Computed values

1. monoclinic Sr5Zn (C2/m): r2SCAN energy above hull (E_hull) 37 meV per atom, cohesion energy 1.77 eV/atom, DOS at the Fermi level 0.88 per eV per atom, unrenormalized Sommerfeld coefficient γ0 12.48 mJ/(mol K²), calculated density 2.94 g/cm3
2. tetragonal Fe4RuZr5 (P4/mmm): PBEsol+DMFT γ 18.83 mJ/(mol K²)